Computed values

compound  symmetry  system  functional  remark  result
Ce2CN2O2  P-3m1  at the lattice parameters of Sm2CN2O2  LDA+U  -  DOS within ~0.2 eV of EF 1.958 states/eV per atom; spin polarisation near the Fermi level 85.65 %; highest spin moment of any atom 0.772 μ_B
Ta3Ni  Pm-3n  -  EAM (force field)  -  cell volume per atom 16.5 Å3/atom
Lu2RuIr3  P63/mmc  -  r²SCAN  -  net magnetization 0.00 μB per atom
ScNi4Bi  F-43m  -  r²SCAN  -  net magnetization 0.17 μB per atom
β-YDS  C2/m  Al_Si  r2SCAN with HSE06 band edges  -  number of unpaired electrons (q = 0) 1; number of unpaired electrons (q = -1) 0.00
LaCoZn2Ga  P4/mmm  -  r²SCAN  -  calculated band gap Eg 0.00 eV
Cs2PtC2  P-3m1  -  HSE  -  calculated smallest direct band-gap energy Eg,dir 2.00 eV; calculated Eg^SOC 1.53 eV; calculated Eg^dir (with SOC) 1.58 eV
Ti2Ta2Ir  I4/mmm  -  r²SCAN  -  ħω_p (intraband, unscreened) 5.32 eV; minimum unscreened plasma energy over polarizations 2.64 eV; first (lowest) plasmon energy 13.66 eV; plasmonic figure of merit −ε′/ε″ at 633 nm 0.34; solar energy absorption of an opaque layer 36 %; fraction of daylight transmitted by a 10-nm-thick film 22 %
Sr6Co3ScO12  P1  -  r2SCAN+U  -  maximum spin moment within an atomic sphere 2.95 μ_B
sulvanite Cu3NbSe4  P-43m  temperature: 600, bands: hse06, carriers: holes, doping: 19  strained cells' levels (r2SCAN, without spin-orbit coupling)  -  deformation potential E_def of the valence band 0.9 eV
Zr3NiRhPdAl3  P-6  -  r²SCAN  -  modulus of the nickel nuclear quadrupole coupling e²Qq/h 13.4 MHz; highest pure quadrupole resonance frequency of nickel 6.69 MHz; electric field gradient Vzz at Rh 19.2 ×10²¹ V/m²; (Vxx − Vyy)/Vzz at the Rh site 0.00; electric field gradient Vzz at Pd 16.3 ×10²¹ V/m²; (Vxx − Vyy)/Vzz at the Pd site 0.00
Rb2PtBrCl2I  Amm2  -  WC  doubtful: it includes the strain energy of another functional's geometry  formation energy per atom -1.27 eV per atom
Ba2CuSn2F14  C2/c  -  r2SCAN+U  -  formation energy per atom -3.08 eV per atom
(001) palladium phosphide sulfide surface  P213  5.8-Å-thick slab  rMS-RPBEl  doubtful: it includes the strain energy of another functional's geometry  surface energy per unit area 0.28 J m-2
In3AsTe6  P-1  -  DD-r2SCANH with spin-orbit coupling  -  calculated band gap Eg 0.79 eV
Ta2Co2InSb  P-4m2  temperature: 300  Boltzmann equation in r2SCAN+rVV10  -  average κ_lat (r2SCAN+vdW, 300 K) 19.7 W m⁻¹ K⁻¹; lattice thermal conductivity along the least conductive direction at room temperature (BTE, r2SCAN) 18.94 W m⁻¹ K⁻¹; κph anisotropy ratio (max/min, 300 K, r2SCAN-BTE) 1.06; mean fractional phonon linewidth at room temperature from r²SCAN Boltzmann transport calculations 0.55 %; Wigner coherence term as a fraction of the total lattice thermal conductivity at room temperature (r2SCAN, Boltzmann transport) 0.49 %